First-principles data

Cs3PCl7 in P4/mbm by HSE → computed minimum direct band gap 1.04 eV
Na2AgYI6 in R3 by r²SCAN+rVV10 → computed minimum direct band gap 3.50 eV, computed band gap with SOC 3.13 eV